Task: estimate the DFT (r2SCAN) result for FeAsTe (P21/c).
Answer: unit cell volume 214.8 Å³ and number of formula units Z 4

Task: estimate the vdW-DF2 result for GaRbF₃ (P-1, #2).
Answer: unit cell volume (Z = 2) 200.0 Å³

Task: estimate the hybrid DFT (HSE06) result for SnInAuPt₃ (P3m1, #156).
Answer: unit cell volume (6 atoms) 104.1 Å³

Q: What does DFT (r2SCAN) give for Ga₅InBAs₇ (R3m, #160)?
A: The unit cell volume (hexagonal axes, 42 atoms) is 935.4 Å³.

Task: estimate the MS2 result for molybdenum mononitride (P6₃/mmc, #194).
Answer: unit cell volume (8 atoms) 79.81 Å³

Task: estimate the SevenNet-l3i5 (machine-learned potential) result for Ta4As5 (I4/m).
Answer: unit cell volume 336.6 Å³ and number of atoms in the cell 18

Q: What does DFT (r2SCAN) give for MnAcC (P4/nmm, #129)?
A: The unit cell volume is 119.4 Å³ and the number of formula units Z is 2.

Task: estimate the r²SCAN+rVV10 result for CsIn5Te8 (C2/m).
Answer: unit cell volume 975.2 Å³, number of formula units Z 2 and volume per atom 34.83 Å³

Task: estimate the DFT (r2SCAN) result for Lu6Nb3C8 (P-31m).
Answer: unit cell volume 237.0 Å³ and number of atoms in the cell 17

Q: What does DFT (r2SCAN) give for Ca₇Ba₂Se₃Te₆ (Cm, #8)?
A: The unit cell volume is 1180 Å³, the number of formula units Z is 2 and the volume per atom is 32.79 Å³.

Task: estimate the DFT (PBE) result for chalcopyrite CGSe.
Answer: unit cell volume (16 atoms) 362.3 Å³

Task: estimate the r²SCAN-L result for Ru₃Zr₅ (P4/mmm, #123).
Answer: unit cell volume (8 atoms) 150.1 Å³ and volume per atom 18.77 Å³